Calculations on KNaSnF6 (Pna2_1) with r2SCAN yield a maximum Pockels coefficient r_max of 0.39 pm/V, a maximum electro-optic figure of merit n³r of 1.02 pm/V and a maximum electro-optic figure of merit n³r/ε (ε along the field) of 0.20 pm/V.
Calculations on K2Sn2O3 (I213) with r2SCAN yield a maximum Pockels coefficient r_max of 0.53 pm/V, a maximum electro-optic figure of merit n³r of 5.24 pm/V, a maximum electro-optic figure of merit n³r/ε (ε along the field) of 0.59 pm/V and a real part of the refractive index of 2.141.